Computed values

Formula, Symmetry, Functional, Result
LaY2O4I, P4/mmm, HSE06, cell volume V (8 atoms) 153.5 Å³; volume per atom 19.19 Å³
Ba2AuTaO6, I4/mmm, r2SCAN, conventional cell volume 296.8 Å³; number of atoms in the cell 20; volume per atom 14.84 Å³
LaCu4Al, Cmmm, r2SCAN, unit-cell volume 194.4 Å³; number of formula units Z 2
KLi2As, Pmmn, r2SCAN, unit cell volume 186.1 Å³; number of formula units Z 2